Simulation summary

| Compound | Space group | System | Theory | Remark | Result |
|---|---|---|---|---|---|
| BaO2Sn | P2_1/c | conduction-band electrons | HSE06 + SOC | - | S at carrier concentration 1e+18 cm⁻³ and T = 300 K -453 uV/K; S at carrier concentration 1e+19 cm⁻³ and T = 300 K -260 uV/K; S at carrier concentration 1e+20 cm⁻³ and T = 300 K -100 uV/K; S at carrier concentration 1e+21 cm⁻³ and T = 300 K -30 uV/K |
| KNa2OPS3 | Cm | - | r²SCAN | - | conduction-band effective mass 2° off the bc-plane normal 0.85 m_e; effective mass of electrons along the crystallographic b axis 1.8 m_e; electron effective mass at 2° from the c axis 7.8 m_e |
| GaSb0.625P0.375/InP (substrate: InP(001)) | - | - | HSE06 + SOC | - | CBO (InP − GaSb0.625P0.375) -0.406 eV; VBO (GaSb0.625P0.375 − InP) 0.811 eV; calculated band gap of GaSb0.625P0.375 0.979 eV; calculated band gap of InP 1.384 eV |
| Bi4HfPt4Zr2 | Ama2 | - | PBEsol | - | heat of formation -0.65 eV per atom |
| Cu9La3Zn2 | Immm | - | r²SCAN | - | theoretical density 7.72 g cm⁻³; signed distance to the hull of all other phases (positive above) 33 meV/atom; cohesive energy E_c 3.73 eV per atom; density of states at the Fermi level 0.45 per eV per atom |
| (C3H5ON2)(NO3) | Cc | - | HSE06 | - | calculated energy gap 5.23 eV |
| ZnSe (110) (F-43m) on a CaSnO3 (01-12) (R-3) substrate, coincidence cell 2 | - | - | r2SCAN+rVV10 | - | ideal work of separation (W_sep) 0.891 J m⁻²; minimum atom–atom distance between film and substrate 1.94 Å; interfacial dipole 0.978 eV |
| Ca2IrPd3Ga4 | P-4m2 | neutral Ir interstitial, 30-atom cell, from the pure elements | BEEF-vdW | doubtful: it includes the strain energy of another functional's geometry | formation enthalpy 1.35 eV |
| AlAs2BaMnNi2 | I4/mmm | - | r²SCAN | - | average volume per atom 18.7 Å^3/atom |
| Bi3KLi2Se6 | C2/m | - | r2SCAN+rVV10 | - | energy above the ground-state hull 32 meV/atom; cohesive energy E_c 3.16 eV per atom; theoretical density 6.04 g cm⁻³; formation energy E_f calculated with spin–orbit coupling (SOC) -0.756 eV per atom |
| orthorhombic LaYO3 | Pnma | interstitial O | r2SCAN with HSE06 band edges | further charges may be stable | zero-phonon transition energy for electron capture by the q = 0 defect 3.88 eV; relaxation energy E_rel (electron capture, initial charge 0) 3.41 eV |
| HgIn (01-12) (R-3m) on an OsP2 (010) (Pnnm) substrate | - | - | r2SCAN+rVV10 with HSE06 band edges | this method failed a lab check: a barrier's change between two metals on one substrate | n-type barrier height 0.12 eV; p-type barrier height 1.26 eV |
| P3PrSi | Pna2_1 | (110) surface, top layer half a plane of P, then SiP, Pr, Pr, P, SiP (out of SiP2) and P, from the bulk band edges | r²SCAN | 4f levels left out | surface EA 3.83 eV |
| BrO4WY | C2/m | - | r²SCAN | - | hole effective mass along c 0.35 m_e |
| Br8NaNpPb2 | P2/m | - | r2SCAN+U | - | energy above the ground-state hull 32 meV/atom; theoretical density 5.05 g cm⁻³ |
| MgN4Re2 | Pnnm | - | r²SCAN | - | heat of formation -0.55 eV per atom |